First-principles data

| crystal | symmetry | theory | remark | result |
|---|---|---|---|---|
| AlN | P63/mmc | rev-vdW-DF2 | - | cell volume 61.77 Å³; number of atoms in the cell 4 |
| AlGe | F$\bar{4}$3m, cubic | DFT (r2SCAN) | - | cell volume 192.8 Å³; number of formula units Z 4 |
| NiCo$_3$S$_4$ | R$\bar{3}$m, rhombohedral | r2SCAN+rVV10 | - | cell volume (hexagonal axes, 24 atoms) 345.4 Å³ |
| HgZnAsBr | Pna2$_1$, orthorhombic | r2SCAN+rVV10 | - | volume of the conventional unit cell (Z = 4) 467.2 Å³; volume per atom 29.20 Å³ |
| Al$_5$GaSe$_6$ | Cm, monoclinic | rev-vdW-DF2 | - | unit cell volume (Z = 2) 601.0 Å³ |
| SrIrIn$_5$ | P4/mmm, tetragonal | DFT (r2SCAN) | - | cell volume (7 atoms) 171.3 Å³ |
| C$_4$H$_3$OsO$_4$P | Cc, monoclinic | SevenNet-l3i5+D3(BJ) (machine-learned potential) | doubtful: it relaxed to a cell whose proportions differ from the given one's by over 8% | cell volume V 763.9 Å³; number of formula units Z 4 |
| ZrSi$_4$C$_2$Ge$_3$ | Imm2, orthorhombic | DFT (PBEsol) | - | unit cell volume (20 atoms) 334.8 Å³ |
| TiAuAl | F$\bar{4}$3m, cubic | BEEF-vdW | - | cell volume V (Z = 4) 229.9 Å³ |
| MoAlSi | Fdd2 | r2SCAN+rVV10 | - | cell volume 338.6 Å³; number of formula units Z 8 |
| MnGe2I6 | P-31m | r2SCAN+U+rVV10 | - | cell volume (Z = 1) 315.4 Å³ |
| Ba$_3$SrSn$_4$O$_{12}$ | Pmm2, orthorhombic | rigid-ion Morse (force field) | doubtful | volume of the conventional unit cell 278.0 Å³; number of formula units Z 1 |
| Hf$_3$Ge | Pm$\bar{3}$n, cubic | PET-OMat-S (machine-learned potential) | - | unit cell volume 160.8 Å³; number of formula units Z 2 |
| La3O3(BO3) | R-3 | DFT (r2SCAN) | - | unit cell volume (hexagonal axes, 60 atoms) 948.6 Å³ |
| Sn4OF6 | P212121 | DFT (r2SCAN) | - | cell volume V (44 atoms) 859.8 Å³ |
| BaYAgSe$_3$ | Cmcm, orthorhombic | r2SCAN+rVV10 | - | cell volume 640.3 Å³; number of atoms in the cell 24 |
| Mg$_3$GeC$_2$N$_6$ | C2/m, monoclinic | PET-OMAD-S (machine-learned potential) | - | unit cell volume (Z = 2) 281.6 Å³ |
| GdCuO$_3$ | R$\bar{3}$c, rhombohedral | hybrid DFT (HSE06) | - | volume of the conventional unit cell (hexagonal axes) 324.9 Å³; number of formula units Z 6; volume per atom 10.83 Å³ |
| Sr$_2$Ag$_4$Te$_3$S | Amm2, orthorhombic | BEEF-vdW | - | cell volume V 555.7 Å³; number of formula units Z 2; volume per atom 27.79 Å³ |
| CaMgFe$_2$O$_5$ | Cmcm, orthorhombic | r2SCAN+U | - | unit cell volume 378.0 Å³; number of formula units Z 4 |
| ScSb3Se3Te3 | R3m | PBE+D3(BJ) | - | volume of the unit cell (hexagonal axes, 30 atoms) 845.6 Å³; volume per atom 28.19 Å³ |
| Rb2CsScF6 | I4/m | DFT (LDA) | - | unit cell volume (20 atoms) 371.8 Å³ |
| Cd$_2$Sb$_2$Te$_5$ | P$\bar{3}$m1, trigonal | PBE+D3(BJ) | - | conventional cell volume 264.1 Å³; number of formula units Z 1 |
| K$_2$NpBr$_4$Cl$_2$ | C2/m, monoclinic | r2SCAN+rVV10 | - | unit cell volume (18 atoms) 584.6 Å³ |